DFT results

Formula & Space group & Functional & Result \\
\hline
HfYSb & P4/nmm & PBEsol & density of states within about 0.2 eV of the Fermi level 0.832 states/eV per atom; shear modulus (Hill average) 43.98 GPa; Young's modulus (Hill average) 114.1 GPa; elastic constant C11 125.2 GPa; elastic constant C12 86.93 GPa; elastic constant C13 61.74 GPa \\
TiYGe & P4/nmm & r2SCAN & density of states within about 0.2 eV of the Fermi level 0.932 states/eV per atom \\